{"compound": "Pd3V2S8", "space_group": "Pbam", "method": "an independent-particle absorption spectrum (r²SCAN, shifted to HSE06's gap)", "IPA optical dielectric constant": 14.08, "static birefringence Δn (IPA)": 0.227, "n(0) (IPA)": 3.75, "spread in the absorption edge across light polarizations [eV]": 0.08, "theoretical absorption onset offset E_onset − Eg [eV]": 0.11}
{"compound": "Sr2P2Se6", "space_group": "P21/c, #14", "method": "r²SCAN with independent particles and HSE06's gap", "IPA optical dielectric constant": 5.78, "Abbe number Vd": 12.4, "spread in the absorption edge across light polarizations [eV]": 0.13, "absorption coefficient at 589 nm [per μm]": 0.00}
{"compound": "CsAsH2", "space_group": "Amm2, #38", "system": "gap: HSE06, wavelength: 589, thickness: 500", "method": "r²SCAN+rVV10 with independent particles and HSE06's gap", "IPA optical dielectric constant": 3.95}
{"compound": "Ba2GaSbS5", "space_group": "Pnma", "method": "r²SCAN+rVV10 with independent particles and HSE06's gap", "IPA optical dielectric constant": 5.82, "Abbe number Vd": 10.9, "spread in the absorption edge across light polarizations [eV]": 0.04, "theoretical maximum solar cell efficiency for a film 500 nm thick [%]": 3.0, "absorption coefficient at 589 nm [per μm]": 0.00}
{"compound": "Mg2CoH5", "space_group": "I4mm, #107", "system": "gap: HSE06, wavelength: 589, thickness: 500", "method": "r²SCAN with independent particles and HSE06's gap", "IPA optical dielectric constant": 5.96}
{"compound": "CaAlSiH", "space_group": "P-3m1, #164", "method": "an independent-particle absorption spectrum (r²SCAN+D3, shifted to HSE06's gap)", "IPA optical dielectric constant": 12.65, "absorption coefficient at 1310 nm [per μm]": 0.00, "spread in the absorption edge across light polarizations [eV]": 0.00, "theoretical absorption onset offset E_onset − Eg [eV]": 0.47}
{"compound": "SrAl2P2", "space_group": "P63/mmc, #194", "method": "an independent-particle absorption spectrum (r²SCAN, shifted to HSE06's gap)", "IPA optical dielectric constant": 8.94, "static birefringence Δn (IPA)": 0.129, "n(0) (IPA)": 2.99, "spread in the absorption edge across light polarizations [eV]": 0.24, "theoretical absorption onset offset E_onset − Eg [eV]": 1.39}
{"compound": "NaVO2F2", "space_group": "P21", "method": "an independent-particle absorption spectrum (r²SCAN, shifted to HSE06's gap)", "IPA optical dielectric constant": 3.42, "Abbe number Vd": 19.2, "spread in the absorption edge across light polarizations [eV]": 0.08, "theoretical absorption onset offset E_onset − Eg [eV]": 0.59}
{"compound": "β-SnWO4", "method": "r²SCAN+rVV10 with independent particles and HSE06's gap", "IPA optical dielectric constant": 4.47, "Abbe number Vd": 23.7, "spread in the absorption edge across light polarizations [eV]": 0.00, "absorption coefficient at 589 nm [per μm]": 0.00}
{"compound": "Pa2O4S", "space_group": "R-3m", "system": "gap: HSE06, wavelength: 589, thickness: 500", "method": "r²SCAN with independent particles and HSE06's gap", "IPA optical dielectric constant": 7.95}
{"compound": "LiIn3P2S2", "space_group": "P-4m2, #115", "method": "r²SCAN+rVV10 with independent particles and r²SCAN+rVV10's gap", "IPA optical dielectric constant": 7.39, "spread in the absorption edge across light polarizations [eV]": 0.20}
{"compound": "Mo3Se2S4", "space_group": "Amm2, #38", "method": "r²SCAN+rVV10 with independent particles and HSE06's gap", "IPA optical dielectric constant": 10.92, "spread in the absorption edge across light polarizations [eV]": 0.70, "theoretical maximum solar cell efficiency for a film 500 nm thick [%]": 18.4, "absorption coefficient at 589 nm [per μm]": 12.23}
{"compound": "BiOI", "space_group": "C2/m, #12", "system": "gap: HSE06, wavelength: 589, thickness: 500", "method": "r²SCAN+D4 with independent particles and HSE06's gap", "IPA optical dielectric constant": 6.32}
{"compound": "Li4CdN2", "space_group": "R3m", "method": "r²SCAN+rVV10 with independent particles and r²SCAN+rVV10's gap", "IPA optical dielectric constant": 7.23, "spread in the absorption edge across light polarizations [eV]": 0.14}
{"compound": "MgIn2Se4", "space_group": "R-3m", "method": "r²SCAN+rVV10 with independent particles and HSE06's gap", "IPA optical dielectric constant": 6.47, "spread in the absorption edge across light polarizations [eV]": 0.56, "theoretical maximum solar cell efficiency for a film 500 nm thick [%]": 23.0, "absorption coefficient at 589 nm [per μm]": 1.96}
{"compound": "BiSeBr", "space_group": "Pnma, #62", "method": "r²SCAN+rVV10 with independent particles and r²SCAN+rVV10's gap", "IPA optical dielectric constant": 9.20, "spread in the absorption edge across light polarizations [eV]": 0.33}